{"formula": "Fe2Co3Ga(10-14) slab", "sg": "P-3m1", "xc": "DFT-r2SCAN", "adsorption energy of H by r2SCAN [eV]": -0.716, "adsorption energy of CO by r2SCAN [eV]": -2.01, "adsorption energy of H less that of CO by r2SCAN [eV]": 1.30}
{"formula": "ZrRhCu2", "sg": "I4/mmm", "case": "(112) surface", "xc": "DFT-r2SCAN", "adsorption energy of H by r2SCAN [eV]": -0.76}
{"formula": "orthorhombic MnNiGe", "sg": "Pnma", "case": "(210) surface", "xc": "DFT-r2SCAN", "adsorption energy of H by r2SCAN [eV]": -0.709, "adsorption energy of CO by r2SCAN [eV]": -1.46, "adsorption energy of H less that of CO by r2SCAN [eV]": 0.76}